According to r2SCAN, tetragonal Co2RuIr9 [P4/mmm] has a plasma energy ħω_p of 4.11 eV, a v_F,rms of 3.16 ×10⁵ m/s, a ρλ of 10.4 ×10⁻¹⁶ Ω m², a minimum plasma frequency of 3.53 eV, a maximum plasma frequency of 4.37 eV and a ρ_0λ along the best axis of 9.42 ×10⁻¹⁶ Ω m².
According to r2SCAN, ZrCrNi4 [F-43m] has a plasma energy ħω_p of 2.12 eV, a v_F,rms of 1.77 ×10⁵ m/s and a ρλ of 21.5 ×10⁻¹⁶ Ω m².